SrSn2 (P63mc)
functional: r2SCAN
formation energy: -0.60 eV per atom

Mn₉Fe₃Co₂Ge₂ (#6)
functional: MACE-MPA-0 (machine-learned potential)
cell volume per atom: 11.8 A^3/atom

beta-SnS (Cmcm), N on S's site
functional: r2SCAN+rVV10 with HSE06 band edges
remark: By its imaginary polar vibration the perfect crystal would distort at 0 K, and these numbers are for the undistorted form
ε(0/1−) − Ev: 0.00 eV
Ec − ε(0/1−): 0.56 eV

K3Y2UTe6 (C2/m)
functional: r2SCAN+rVV10
formation energy: -1.52 eV per atom

WSi, (101) film, about 11 Å thick, with C for the outermost Si
functional: PBEsol
average nearest-neighbor distance ⟨dNN⟩: 2.375 angstrom
thickness excluding van der Waals radii: 8.857 angstrom
separation between a replacement atom and the closest atom in the rest of the thin film: 2.131 angstrom

Ti₆Be₂BC₆ (#166), (0001)-oriented surface
functional: PBEsol
E_vac − EF: 4.27 eV

HgTl₆ (#148)
functional: r2SCAN
formation energy: 0.01 eV per atom

InGa2AlO6 (C2/c)
functional: r2SCAN
me* along b: 0.28 m_0
electron effective mass at 21° from the c axis: 0.30 m_0
me* at 21° from the (100) plane normal: 0.31 m_0

TiSn₂S₂Te₃Se (#8)
functional: PET-OMat-S (machine-learned potential)
remark: doubtful: it includes the strain energy of another functional's geometry
ΔE_mix vs. C2/m TiSn₂S₂Se₄ and C2/m TiSn₂S₂Te₄: -9.000 meV atom⁻¹

Y₆InP₂S₃ (#12)
functional: r2SCAN
real relative permittivity (n² − k²) at 633 nm: 0.98
imaginary part of the dielectric constant at a wavelength of 633 nm: 7.4

AgZn₄ (#12), (001)-oriented surface, 11.0 Å thick film
functional: r2SCAN
density of states within about 0.2 eV of the Fermi energy: 0.254 states/eV per atom

Zr6Ru5Cu (Immm)
functional: r2SCAN
mean Zr Bader volume: 13.4 Å^3
mean Ru Bader volume: 22.1 Å^3
mean Cu Bader volume: 16.7 Å^3

YScCr2O8 (F222)
functional: r2SCAN+SOC
spin magnetization μ₀M: 0.16 T

In₂GaCl₃ (#2)
functional: r2SCAN+rVV10 shifted to the HSE06 gap
static refractive index n(0): 2.51
optical permittivity ε_opt: 6.31
optical constant n at 589 nm: 2.84
Δn (long-wavelength limit): 0.278
Δn(589 nm): 0.532
direct absorption onset at α = 1 μm⁻¹: 2.02 eV

Sb₄S₃ (#166), biaxially strained by -1.5% in the (0001) plane
functional: rev-vdW-DF2
density of states within about 0.4 eV of the Fermi energy: 0.137 states/eV per atom
strain energy Es: 3.313 meV atom⁻¹
average of the two in-plane principal stresses (tension taken as positive): -1.347 GPa

Zn₄TeSe₃ (#160), N atom occupying a Te lattice site (N_{Te}), under the most favorable growth conditions for the defect
functional: r2SCAN+rVV10 with HSE06 band edges
defect formation enthalpy with the Fermi energy at midgap: 0.87 eV